Calculated properties

orthorhombic Br₅ClSn₃ (Cmmm) by r2SCAN+rVV10 => 5s-projected electron count per Sn site in the occupied bands 1.9, occupied Sn 5s band center relative to the valence band maximum -5.53 eV, 5p-projected electron count per Sn site in the occupied bands 1.4, 4p-projected electron count per Br site in the occupied bands 5.4, occupied Br 4p band center relative to the valence band maximum -2.86 eV, 3p-projected electron count per Cl site in the occupied bands 5.4
tetragonal Ca₂H₆Pd (I4/mmm) by r2SCAN => 4d-projected electron count per Pd site in the occupied bands 9.2, occupied Pd 4d band center relative to the Fermi level -4.57 eV, 1s-projected electron count per H site in the occupied bands 1.4, occupied H 1s band center relative to the Fermi level -4.65 eV
orthorhombic AsBaKO₄ (Pnma) by r2SCAN => 4p-projected electron count per As site in the occupied bands 1.2, occupied As 4p band center relative to the valence band maximum -3.79 eV, 2p-projected electron count per O site in the occupied bands 5.1, occupied O 2p band center relative to the valence band maximum -1.54 eV
triclinic Al₂Ca₆Mg₅O₃₆Si₁₁ (P1) by r2SCAN => 3p-projected electron count per Al site in the occupied bands 0.7, occupied Al 3p band center relative to the valence band maximum -3.58 eV, 3p-projected electron count per Si site in the occupied bands 0.9, occupied Si 3p band center relative to the valence band maximum -4.40 eV, 2p-projected electron count per O site in the occupied bands 5.3, occupied O 2p band center relative to the valence band maximum -2.54 eV
tetragonal HfRh₄Y₃ (P4/mmm) by r2SCAN => 4d-projected electron count per Y site in the occupied bands 2.0, occupied Y 4d band center relative to the Fermi level -2.62 eV, 5d-projected electron count per Hf site in the occupied bands 2.8, occupied Hf 5d band center relative to the Fermi level -3.21 eV, 4d-projected electron count per Rh site in the occupied bands 8.4, occupied Rh 4d band center relative to the Fermi level -2.72 eV
orthorhombic AuPd₅Ti₆ (Immm) by r2SCAN => 3d-projected electron count per Ti site in the occupied bands 2.8, occupied Ti 3d band center relative to the Fermi level -1.75 eV, 4d-projected electron count per Pd site in the occupied bands 9.2, occupied Pd 4d band center relative to the Fermi level -3.79 eV, 5d-projected electron count per Au site in the occupied bands 9.5, occupied Au 5d band center relative to the Fermi level -5.61 eV
monoclinic CsGdMo₂O₈ (P2/c) by r2SCAN => 4d-projected electron count per Mo site in the occupied bands 3.4, occupied Mo 4d band center relative to the valence band maximum -3.70 eV, 2p-projected electron count per O site in the occupied bands 4.8, occupied O 2p band center relative to the valence band maximum -1.98 eV
hexagonal HfPd₂Sb (P6₃/mmc) by r2SCAN => 5p-projected electron count per Sb site in the occupied bands 3.6, occupied Sb 5p band center relative to the Fermi level -4.07 eV
tetragonal Ce₂PS (I4₁/amd) by r2SCAN => 5d-projected electron count per Ce site in the occupied bands 2.0, 4f-projected electron count per Ce site in the occupied bands 1.2, occupied Ce 4f band center relative to the Fermi level -0.52 eV, 3p-projected electron count per P site in the occupied bands 3.8, occupied P 3p band center relative to the Fermi level -2.72 eV, 3p-projected electron count per S site in the occupied bands 4.5
monoclinic AuPtSn₆ (C2/m) by r2SCAN => 5p-projected electron count per Sn site in the occupied bands 2.5, occupied Sn 5p band center relative to the Fermi level -2.81 eV
hexagonal Al₂CoZr₆ (P6̄2m) by r2SCAN => 4d-projected electron count per Zr site in the occupied bands 3.1, occupied Zr 4d band center relative to the Fermi level -1.51 eV, 3d-projected electron count per Co site in the occupied bands 7.9, occupied Co 3d band center relative to the Fermi level -2.04 eV, 3p-projected electron count per Al site in the occupied bands 2.4, occupied Al 3p band center relative to the Fermi level -1.96 eV
orthorhombic Pd₁₄RhSb (Amm2) by r2SCAN => 5p-projected electron count per Sb site in the occupied bands 3.0, occupied Sb 5p band center relative to the Fermi level -5.04 eV
HfNiCuSi2 (I-4m2) by r2SCAN => 3p-projected electron count per Si site in the occupied bands 3.2, occupied Si 3p band center relative to the Fermi level -4.51 eV
orthorhombic BiCSc₃ (Cmmm) by r2SCAN => 3d-projected electron count per Sc site in the occupied bands 1.8, occupied Sc 3d band center relative to the Fermi level -2.34 eV, 2p-projected electron count per C site in the occupied bands 3.5, occupied C 2p band center relative to the Fermi level -2.92 eV, 6s-projected electron count per Bi site in the occupied bands 1.7, occupied Bi 6s band center relative to the Fermi level -11.80 eV
C34H30N4O2 (P-1) by r2SCAN+rVV10 => 2p-projected electron count per C site in the occupied bands 2.8, occupied C 2p band center relative to the valence band maximum -4.85 eV, 1s-projected electron count per H site in the occupied bands 0.7, occupied H 1s band center relative to the valence band maximum -5.95 eV, 2p-projected electron count per O site in the occupied bands 4.7, occupied O 2p band center relative to the valence band maximum -4.52 eV
YAcUO6 (P-31c) by r2SCAN => 4d-projected electron count per Y site in the occupied bands 1.1, occupied Y 4d band center relative to the valence band maximum -2.18 eV, 6d-projected electron count per Ac site in the occupied bands 0.9, occupied Ac 6d band center relative to the valence band maximum -2.27 eV, 5f-projected electron count per Ac site in the occupied bands 0.4, occupied Ac 5f band center relative to the valence band maximum -1.60 eV
trigonal Ag₅Bi₂O₆ (P3̄1m) by r2SCAN => 2p-projected electron count per O site in the occupied bands 5.0, occupied O 2p band center relative to the Fermi level -3.77 eV
Mg3CrH7 (Cmcm) by r2SCAN => 3d-projected electron count per Cr site in the occupied bands 5.9, occupied Cr 3d band center relative to the Fermi level -1.90 eV, 1s-projected electron count per H site in the occupied bands 1.4, occupied H 1s band center relative to the Fermi level -5.08 eV
monoclinic Si₂SnTe₃Y₆ (C2/m) by r2SCAN+rVV10 => 4d-projected electron count per Y site in the occupied bands 2.0, occupied Y 4d band center relative to the Fermi level -2.37 eV, 5s-projected electron count per Sn site in the occupied bands 1.4, occupied Sn 5s band center relative to the Fermi level -6.98 eV, 5p-projected electron count per Sn site in the occupied bands 3.2, occupied Sn 5p band center relative to the Fermi level -1.29 eV
monoclinic La₃Rh₂Sn₄ (C2/m) by r2SCAN => 5s-projected electron count per Sn site in the occupied bands 1.4, occupied Sn 5s band center relative to the Fermi level -7.46 eV, 5p-projected electron count per Sn site in the occupied bands 2.7, occupied Sn 5p band center relative to the Fermi level -2.37 eV
Ba3SrMg8 (P3m1) by r2SCAN => 5p-projected electron count per Ba site in the occupied bands 6.0, occupied Ba 5p band center relative to the Fermi level -14.18 eV
tetragonal CsF₄Fe (P4/nmm) by r2SCAN+U => 5p-projected electron count per Cs site in the occupied bands 6.0, occupied Cs 5p band center relative to the valence band maximum -4.96 eV, 3d-projected electron count per Fe site in the occupied bands 5.5, occupied Fe 3d band center relative to the valence band maximum -5.16 eV, 2p-projected electron count per F site in the occupied bands 5.7, occupied F 2p band center relative to the valence band maximum -2.16 eV
KTh2Se6 (Immm) by r2SCAN+rVV10 => 3p-projected electron count per K site in the occupied bands 6.0, occupied K 3p band center relative to the Fermi level -14.08 eV, 6d-projected electron count per Th site in the occupied bands 2.3, 5f-projected electron count per Th site in the occupied bands 0.6, occupied Th 5f band center relative to the Fermi level -2.14 eV, 4p-projected electron count per Se site in the occupied bands 4.4
rhombohedral Ga₂O₇Sb₂Sr (R32) by r2SCAN => 4s-projected electron count per Ga site in the occupied bands 0.5, occupied Ga 4s band center relative to the valence band maximum -5.78 eV, 4p-projected electron count per Ga site in the occupied bands 0.8, occupied Ga 4p band center relative to the valence band maximum -3.51 eV, 5s-projected electron count per Sb site in the occupied bands 1.4, occupied Sb 5s band center relative to the valence band maximum -5.78 eV
triclinic C₄H₁₆N₁₀O₆Se (P1̄) by r2SCAN+rVV10 => 2p-projected electron count per C site in the occupied bands 1.9, occupied C 2p band center relative to the valence band maximum -7.27 eV, 1s-projected electron count per H site in the occupied bands 0.4, occupied H 1s band center relative to the valence band maximum -8.48 eV, 2p-projected electron count per O site in the occupied bands 4.9, occupied O 2p band center relative to the valence band maximum -4.14 eV
rhombohedral Pd₃Se₂Sn₂ (R3̄m) by r2SCAN => 4p-projected electron count per Se site in the occupied bands 4.4, occupied Se 4p band center relative to the Fermi level -3.71 eV
orthorhombic InMnZr₂ (Pmma) by r2SCAN => 4d-projected electron count per Zr site in the occupied bands 3.2, occupied Zr 4d band center relative to the Fermi level -1.73 eV, 3d-projected electron count per Mn site in the occupied bands 5.5, occupied Mn 3d band center relative to the Fermi level -2.69 eV, 5s-projected electron count per In site in the occupied bands 1.1, occupied In 5s band center relative to the Fermi level -6.12 eV
monoclinic AuCa₈Sn₂ (C2/m) by r2SCAN => 5d-projected electron count per Au site in the occupied bands 9.8, occupied Au 5d band center relative to the Fermi level -4.73 eV, 5s-projected electron count per Sn site in the occupied bands 1.7, occupied Sn 5s band center relative to the Fermi level -7.45 eV, 5p-projected electron count per Sn site in the occupied bands 4.5, occupied Sn 5p band center relative to the Fermi level -2.01 eV
monoclinic C₆H₁₅N₃O₁₀P₂ (P2₁) by r2SCAN+rVV10 => 2p-projected electron count per O site in the occupied bands 5.0, occupied O 2p band center relative to the valence band maximum -3.36 eV, 2p-projected electron count per N site in the occupied bands 3.7, occupied N 2p band center relative to the valence band maximum -6.30 eV
cubic AlNiSc₄ (F4̄3m) by r2SCAN => 3d-projected electron count per Sc site in the occupied bands 1.8, occupied Sc 3d band center relative to the Fermi level -1.33 eV, 3d-projected electron count per Ni site in the occupied bands 8.9, occupied Ni 3d band center relative to the Fermi level -2.30 eV, 3p-projected electron count per Al site in the occupied bands 2.7, occupied Al 3p band center relative to the Fermi level -2.41 eV
monoclinic ClO₄WY (C2/m) by r2SCAN => 3p-projected electron count per Cl site in the occupied bands 5.5, occupied Cl 3p band center relative to the valence band maximum -1.02 eV
cubic La₄MgPt (F4̄3m) by r2SCAN => 5d-projected electron count per La site in the occupied bands 2.3, occupied La 5d band center relative to the Fermi level -1.36 eV, 4f-projected electron count per La site in the occupied bands 0.1, occupied La 4f band center relative to the Fermi level -1.52 eV, 5d-projected electron count per Pt site in the occupied bands 8.8, occupied Pt 5d band center relative to the Fermi level -3.76 eV